Computed values

Task: estimate the r²SCAN+rVV10 result for Ge2SiAs3 in #12.
Answer: stiffness matrix element C46 16.0 GPa

Q: What does r²SCAN+rVV10 give for YScSe3 in #12?
A: The stiffness matrix element C44 is 37.2 GPa, the stiffness matrix element C55 is 32.7 GPa, the stiffness matrix element C66 is 32.2 GPa, the stiffness matrix element C15 is -2.3 GPa, the stiffness matrix element C25 is 6.7 GPa and the stiffness matrix element C35 is 1.5 GPa.

Task: estimate the r²SCAN result for FeRuIr6 in P4/mmm.
Answer: stiffness matrix element C11 552 GPa, stiffness matrix element C12 237 GPa, stiffness matrix element C13 225 GPa, stiffness matrix element C33 536 GPa, stiffness matrix element C44 246 GPa and stiffness matrix element C66 258 GPa

Q: What does r²SCAN give for SrGa in P-1?
A: The stiffness matrix element C44 is 31.3 GPa, the stiffness matrix element C55 is 17.7 GPa, the stiffness matrix element C66 is 17.6 GPa, the stiffness matrix element C14 is 11.2 GPa, the stiffness matrix element C15 is -3.2 GPa and the stiffness matrix element C16 is -6.0 GPa.

Task: estimate the r²SCAN result for La2GeMoO8 in #82.
Answer: stiffness matrix element C16 -31.7 GPa

Task: estimate the r²SCAN result for InNbO4 in #63.
Answer: stiffness matrix element C44 51.3 GPa, stiffness matrix element C55 37.5 GPa and stiffness matrix element C66 27.1 GPa

Q: What does r²SCAN give for BiB2O4F in #145?
A: The stiffness matrix element C15 is -7.0 GPa.

Q: What does r²SCAN give for CuCoPtS4 in Imma?
A: The stiffness matrix element C11 is 197 GPa, the stiffness matrix element C12 is 72.5 GPa, the stiffness matrix element C13 is 81.6 GPa, the stiffness matrix element C22 is 201 GPa, the stiffness matrix element C23 is 87.5 GPa and the stiffness matrix element C33 is 191 GPa.